Compound & Symmetry & Case & Method & Remark & m_e* [m₀] \\
\hline
orthorhombic RbNi₄(PO₄)₃ & No. 58 & - & r²SCAN+U & - & 23.00 \\
monoclinic Hf₃Te₂SH₃Br₃ & No. 8 & - & r²SCAN+D3(BJ) & doubtful & 0.62 \\
triclinic SrVO₃ & No. 2 & - & r²SCAN+U & - & 17.00 \\
tetragonal Sr₂Ca₂Bi₂S & No. 139 & - & r²SCAN+rVV10 & - & 0.29 \\
InGaSe2 & C2/m & sheet, 1 layer & PBEsol+D3 & - & 0.16 \\
monoclinic Ga₅AlP₂Sb₄ & No. 5 & (001) biaxial strain, ε_∥ = -2.4%, ε_⊥ = 0 & r2SCAN & - & 0.15 \\
triclinic C₈H₁₁N₃O₃S & No. 2 & - & r²SCAN+rVV10 & - & 9.70 \\
tetragonal Mg₁₄ZnVO₁₆ & No. 123 & - & r²SCAN+U & - & 0.39 \\
tetragonal Rb₃Mn₂Br₂Cl₅ & No. 139 & - & r²SCAN+U+rVV10 & - & 1.60 \\
NaInOS & Pmc21 & - & r2SCAN & - & 0.32 \\
monoclinic (NH₄)₂SrFe(CN)₆·2H₂O & No. 15 & - & r²SCAN+rVV10 & - & 3.60 \\
tetragonal Ga₂BP₂As & No. 119 & - & r2SCAN & - & 0.33 \\
TlHg2InCl4 & P1 & - & r²SCAN+rVV10 & - & 0.97 \\
monoclinic ordered PbZr₀.₇₅Ti₀.₂₅O₃ & No. 8 & - & r2SCAN & - & 0.96 \\
monoclinic C₂I₄O₂Pt₂ & No. 15 & +0.8% equibiaxial strain in (010) & HSE06+D3(BJ) & doubtful & 1.67 \\
rhombohedral Fr₂TiTe₃O₁₂ & No. 166 & - & r2SCAN & - & 0.53 \\
monoclinic K₃CeSb₂Te₆ & No. 12 & - & r²SCAN+rVV10 & - & 4.70 \\
orthorhombic CaTmCuSe₂S & No. 63 & - & r2SCAN & - & 0.61 \\
K3CeSb2S8 & P21/c & - & MVS & doubtful & 3.78 \\
Zn5S2Se2Te & I-4m2 & - & HSE06 & - & 0.15 \\
monoclinic Ca₃SnSi₂O₉ & No. 14 & - & r2SCAN & - & 0.56 \\
monoclinic Rb₂Y₂ZrS₆ & No. 12 & - & r²SCAN+rVV10 & - & 0.80 \\
triclinic C₆H₁₁NO₂ & No. 2 & +1% strain applied along the [010] axis & HSE06+D3(BJ) & doubtful: a label or description may not fit the structure that was computed & 2.07 \\
orthorhombic K₃Na₆AsP₂ & No. 71 & - & LDA & - & 0.11 \\
monoclinic PmPuBr₅ & No. 11 & - & r²SCAN+rVV10 & - & 2.20 \\
monoclinic Hf₃S₃Se₂Te & No. 8 & - & r²SCAN+D3(BJ) & doubtful: the gap is so narrow that the bands may be inverted & 1.07 \\
rhombohedral AlGeTe & No. 166 & - & HLE16 & - & 0.10 \\
Bi3SbSe2Te4 & Pm & - & HSE06+D3(BJ) & - & 0.09 \\
KSr2LaTe4 & P2/m & - & r²SCAN+rVV10 & - & 0.48 \\
NaCl-type SrSe & - & - & r²SCAN+rVV10 & - & 0.39 \\
orthorhombic Rb₂TeOF₄ & No. 63 & - & r2SCAN & - & 2.00 \\
low-temperature LiGaSi₂O₆ clinopyroxene & - & - & r2SCAN & - & 0.47 \\